Simulation summary

According to SevenNet-l3i5 (machine-learned potential), K5AgSe3 (P-62m) has a volume of the conventional unit cell (9 atoms) of 333.8 Å³ and a volume per atom of 37.09 Å³.